DFT results

Ce<sub>5</sub>IrLaSe<sub>2</sub> [Amm2, #38] by MACE-MPA-0 (machine-learned potential) → formation energy from the elements -0.89 eV atom⁻¹
GeIn<sub>4</sub>S<sub>3</sub> [I4/mmm, #139] by r2SCAN+SOC → electronic density of states near the Fermi level (within about 0.2 eV) 0.250 states/eV per atom
Cr4CoNiB4 [Pmmm], +2% biaxial strain in the (100) plane by PBEsol → volume per atom 8.8 A^3/atom
Ba<sub>2</sub>HfO<sub>4</sub> [I4/mmm, #139], Mn-on-Hf substitution (Mn<sub>Hf</sub>) by r2SCAN with HSE06 band edges (remark: further charges may be stable) → ε(0/-) − E<sub>v</sub> 2.66 eV, E<sub>c</sub> − ε(0/-) 2.20 eV, ε(-/2-) − E<sub>v</sub> 3.56 eV, E<sub>c</sub> − ε(-/2-) 1.29 eV
AgGdOSe [P4/nmm, #129] by HSE06 → net magnetization 1.75 μB/atom
InIr<sub>4</sub>La<sub>2</sub>Si<sub>3</sub> [P-4m2, #115] by r2SCAN → 5s orbital population per In atom (occupied states) 1.1, barycentre of the filled part of the In 5s band referenced to the Fermi energy -6.51 eV, 5p orbital population per In atom (occupied states) 2.0, barycentre of the filled part of the In 5p band referenced to the Fermi energy -4.17 eV, 3p orbital population per Si atom (occupied states) 2.8, barycentre of the filled part of the Si 3p band referenced to the Fermi energy -4.04 eV
SeZn [R3m, #160] by r2SCAN → effective mass of electrons in the (001) plane 0.14 m₀, electron effective mass along c 0.13 m₀; vs measured: SeZn (F-43m): electron mass 0.1451 m_e (polaron mass, cyclotron resonance), electron mass 0.134 m_e
As<sub>2</sub>CaO<sub>6</sub> [P-31m, #162], 600 K by r2SCAN → median heat-carrier speed in the least thermally conductive direction 2.2 km/s, median τ<sub>ph</sub> (heat carriers, lowest-κ direction) 5.7 ps
FeO<sub>6</sub>PdTe [P4<sub>2</sub>nm, #102] by PBEsol+U → strongest IR peak position 591 1/cm, maximum IR mode intensity 2440 km/mol, total intensity of the IR-active modes 8337 km/mol, highest polar LO phonon frequency 675 1/cm
CrRh<sub>2</sub>Si [I4/mmm, #139] by r2SCAN → density of states at the Fermi energy 0.38 per eV per atom
Cr<sub>4</sub>Se<sub>8</sub>Zn [F-43m, #216] by r2SCAN → bulk modulus K 57 GPa
InSb3S6 [P21/m], (10-1) surface, ending in S (out of SbS) over In and S and, on the other side, ending in S over Sb (out of SbS) and S by r2SCAN+rVV10 → average surface formation energy 0.18 J m⁻², mean surface stress (f<sub>xx</sub> + f<sub>yy</sub>)/2 (tension positive) 0.0 N/m
a-Si$_{0.68}$Zr$_{0.17}$Al$_{0.15}$O$_{1.925}$ by r2SCAN with HSE06's shift (remark: a learned potential made the glass) → calculated optical band gap (Tauc) 5.997 eV, RI at 633 nm 1.592
AuAgCl6 [P312] by PBEsol → Hill shear modulus 10.77 GPa, Hill-averaged Young's modulus 29.16 GPa, second-order elastic constant C<sub>11</sub> 45.79 GPa, second-order elastic constant C<sub>12</sub> 23.12 GPa, second-order elastic constant C<sub>13</sub> 26.78 GPa, second-order elastic constant C<sub>33</sub> 57.97 GPa
BNTi<sub>2</sub> [Cmcm, #63] by r2SCAN → formation energy from the elements -1.45 eV atom⁻¹
GaIn<sub>3</sub>SSe<sub>3</sub> [Cm, #8], at p = 4 GPa by HSE06+D3(BJ) → calculated band gap 1.45 eV